First-principles data

La2Zr2O5Se2 (space group I4/mmm); r2SCAN; effective hole mass parallel to the ab plane 0.47 m_0
orthorhombic NpI2Cl3 (space group Imm2, #44); r2SCAN+rVV10; effective hole mass parallel to b 0.74 m_0; effective mass of holes in the c direction 20 m_0
ZnIn2GeN4 (space group I-42m); r2SCAN; effective hole mass parallel to the ab plane 1.1 m_0; effective mass of holes in the c direction 0.94 m_0
orthorhombic Rb2Hg3Te4 (space group Pbcn, #60); r2SCAN+rVV10; effective mass of holes in the c direction 1.5 m_0; hole effective mass along the a axis 2.5 m_0; effective hole mass parallel to b 2.6 m_0
orthorhombic Mg14ZnVO16 (space group Pmmm, #47); r2SCAN+U; hole effective mass along the a axis 42 m_0
tetragonal K2PdBr5 (space group I4mm, #107); r2SCAN+rVV10; effective hole mass parallel to the ab plane 1.2 m_0; effective mass of holes in the c direction 1.6 m_0
CrVO4-type vanadium(III) phosphate; r2SCAN+U; effective hole mass parallel to b 6.7 m_0; effective mass of holes in the c direction 7.0 m_0; hole effective mass along the a axis 9.2 m_0
orthorhombic dihydroxyaluminum sodium carbonate (NaAl(CO3)(OH)2) (space group Imma, #74); r2SCAN; effective mass of holes in the c direction 4.8 m_0; hole effective mass along the a axis 7.2 m_0; effective hole mass parallel to b 21 m_0
tetragonal Sr4PSe2Cl (space group I4/mmm, #139); r2SCAN+rVV10; effective hole mass parallel to the ab plane 0.57 m_0; effective mass of holes in the c direction 1.4 m_0
monoclinic Tl3SmBi2S6 (space group C2/m, #12); r2SCAN+rVV10; hole eff. mass (6° from c) 0.73 m_0; hole effective mass mh* at 6° from the (100) normal 0.99 m_0; effective hole mass parallel to b 1.1 m_0
monoclinic Na2Ca3US6 (space group C2/m, #12); r2SCAN; effective mass of holes in the c direction 4.2 m_0
Rb3Y(AsO4)2 (space group P-3m1); r2SCAN; effective hole mass parallel to the ab plane 10 m_0; effective mass of holes in the c direction 5.2 m_0